Calculated properties

When trigonal CsRuInH$_{6}$ (space group P312) is calculated with DFT (r2SCAN), the E$_{form}$ is -0.19 eV atom⁻¹.
We ran vdW-DF-cx on rhombohedral Ge$_{2}$Se$_{3}$ (space group R$\bar{3}$m) and found that its E$_{form}$ is -0.22 eV atom⁻¹.
We ran DFT (r2SCAN) on Y3InO6 (space group Ia-3) and found that its E$_{form}$ is -3.34 eV atom⁻¹.
When tetragonal Zn$_{5}$Ga$_{3}$ (space group P4/mmm) is calculated with DFT (r2SCAN), the E$_{form}$ is 0.08 eV atom⁻¹.
When triclinic AgRu$_{2}$V$_{3}$O$_{12}$ (space group P$\bar{1}$) is calculated with r²SCAN+U, the E$_{form}$ is -1.73 eV atom⁻¹.
We ran DFT (r2SCAN) on monoclinic Sr$_{2}$Ru$_{2}$BP$_{2}$ (space group C2/m) and found that its E$_{form}$ is -0.88 eV atom⁻¹.
When tetragonal RbPb$_{2}$Br$_{5}$ (space group I4/mcm) is calculated with hybrid DFT (HSE06), the E$_{form}$ is -1.24 eV atom⁻¹.
When tetragonal LaFe$_{2}$CoC (space group P4/mmm) is calculated with r²SCAN+rVV10, the E$_{form}$ is 0.29 eV atom⁻¹.
We ran r²SCAN+rVV10 on C8H20N6O4S2 (space group P-1) and found that its E$_{form}$ is -0.39 eV atom⁻¹.
When LuVBiO (space group Pmma) is calculated with DFT (PBEsol), the E$_{form}$ is -1.34 eV atom⁻¹.
We ran r²SCAN+U on triclinic Ba$_{3}$LaMo$_{3}$O$_{12}$ (space group P$\bar{1}$) and found that its E$_{form}$ is -2.77 eV atom⁻¹.
We ran DFT (r2SCAN) on tetragonal YZn$_{2}$MoO$_{6}$ (space group P4$_{2}$/n) and found that its E$_{form}$ is -2.32 eV atom⁻¹.
We ran DFT (r2SCAN) on Rb2Mo9S11 (space group R-3c) and found that its E$_{form}$ is -0.92 eV atom⁻¹.
We ran r²SCAN+SOC on orthorhombic In$_{3}$As$_{2}$Sb (space group Immm) (remark: doubtful: it includes the strain energy of another functional's geometry) and found that its E$_{form}$ is -0.11 eV atom⁻¹.
When tetragonal SrRu$_{2}$GeAs (space group I4mm) is calculated with DFT (r2SCAN), the E$_{form}$ is -0.67 eV atom⁻¹.
We ran DFT (PBEsol) on tetragonal TaNbCo (space group P4/mbm) (1 + 1 superlattice) and found that its E$_{form}$ is -0.23 eV atom⁻¹.